Simulation summary

Formula  Symmetry  Theory  Remark  Result
MgCuS3  C2/c  DFT (r2SCAN)  -  magnetic moment per formula unit 0.00 μB
TlAsO2  Pbcm  DFT (r2SCAN)  -  net moment 0.00 μB/formula unit
Co6RuW  P-6m2  WC  another spin order may be lower  net magnetic moment 3.58 μB per formula unit
CoMoN2  P63mc  MS-PBEl  another spin order may be lower  total magnetic moment per formula unit 2.65 μB
RhMnSe4  C2/m  r2SCAN+rVV10  another spin order may be lower  magnetic moment per formula unit 2.74 μB
GaIn26P27  F-43m  r2SCAN+rVV10  -  net magnetic moment 0.00 μB per formula unit
trirutile VTa2O6  -  r2SCAN+U  -  total magnetic moment 0.00 μB/formula unit
PdCo4Fe  P2/m  DFT (PBEsol)  another spin order may be lower  total spin moment per formula unit 9.70 μB
magnesium scandium sulfide thiospinel  -  r2SCAN+D3  -  magnetic moment 0.00 μB per formula unit
SnBa23N8F24  Cm  r2SCANh  -  total magnetic moment 0.00 μB per formula unit
VMg4N4  P-43m  DFT-LDA  another spin order may be lower  net magnetic moment 1.00 μB per formula unit
RbCsO  F-43m  hybrid DFT (HSE06)  -  magnetic moment 0.00 μB per formula unit
PbRh6NdB2  Fm-3m  DFT (r2SCAN)  4f moments left out  magnetic moment 0.00 μB/formula unit
Ti2Ni3LiO9  P1  r2SCAN+U  -  total magnetic moment 3.0 μB per formula unit
Sc3ZrNb2N6  Cmcm  DFT (PBEsol)  -  net moment 0.00 μB/formula unit
LaMoO4  I41/amd  DFT (PBEsol)  another spin order may be lower  total spin moment per formula unit 0.96 μB
Ru2TiGeO8  Immm  DFT (PBE)  another spin order may be lower  total spin moment 1.99 μB/formula unit
NaMgSO4F  C2/c  DFT (r2SCAN)  -  net moment per formula unit 0.00 μB
Al3Hf4  P6/mmm  DFT (r2SCAN)  -  net magnetic moment 0.00 μB/formula unit
CsCuCl2  I-4m2  r2SCAN+rVV10  -  magnetic moment 0.00 μB per formula unit
IrNi2W  I-4m2  DFT (PBE)  -  magnetic moment 0.00 μB/formula unit
Zr2ThTe  P42/n  DFT (r2SCAN)  -  net magnetic moment 0.00 μB/formula unit
AlIn15Ir32B32  C2/m  DFT (r2SCAN)  -  total spin moment 0.00 μB per formula unit
paraelectric lithium niobate  -  DFT (r2SCAN)  -  total magnetic moment per formula unit 0.00 μB